Simulation summary

r2SCAN meta-GGA gives W in Im-3m a conventional cell volume (2 atoms) of 31.41 Å³. DFT-LDA predicts that GaAlIn2Se4 in P1 has a conventional cell volume of 201.1 Å³ and a number of formula units Z of 1. r2SCAN+U predicts that LiCa4MnOs2O12 in P21/c has a conventional cell volume of 452.4 Å³, a number of formula units Z of 2 and a volume per atom of 11.31 Å³. PET-MAD-S 1.6 (machine-learned potential) predicts that MgGeN2 in P3m1 has a conventional cell volume (4 atoms) of 47.83 Å³ and a volume per atom of 11.96 Å³. optB86b-vdW predicts that Pt2Se3 in R-3m has a conventional cell volume (hexagonal axes) of 605.7 Å³ and a number of atoms in the cell of 30. rev-vdW-DF2 predicts that AgSeO3 in C2/m has a conventional cell volume (20 atoms) of 320.3 Å³. r2SCAN+U+rVV10 predicts that TlCrI4 in C2/c has a conventional cell volume of 1073 Å³ and a number of formula units Z of 4. HSE12 gives Ag2CuSbTe4 in Cmmm a conventional cell volume of 399.4 Å³ and a number of atoms in the cell of 16. r2SCAN meta-GGA gives LiYbCu2P2 in P-3m1 a conventional cell volume (6 atoms) of 88.41 Å³ and a volume per atom of 14.74 Å³. r2SCAN meta-GGA predicts that Al3Au2Y in C2/m has a conventional cell volume (36 atoms) of 678.6 Å³. DFT (PBEsol) predicts that 4H-Ag has a conventional cell volume (4 atoms) of 67.29 Å³. r2SCAN+rVV10 predicts that USi3 in Pm-3m has a conventional cell volume (Z = 1) of 63.88 Å³ and a volume per atom of 15.97 Å³. r2SCAN+rVV10 predicts that NiZrSi in P4/nmm has a conventional cell volume of 89.88 Å³ and a number of formula units Z of 2. DFT (PBEsol) predicts that Al2IrCo in Fm-3m has a conventional cell volume of 198.7 Å³ and a number of atoms in the cell of 16. r2SCAN meta-GGA gives CdBaO2 in Pnma a conventional cell volume (16 atoms) of 272.0 Å³ and a volume per atom of 17.00 Å³. SevenNet-l3i5 (machine-learned potential) gives CdSrOTe in Cmcm a conventional cell volume of 393.9 Å³, a number of atoms in the cell of 16 and a volume per atom of 24.62 Å³.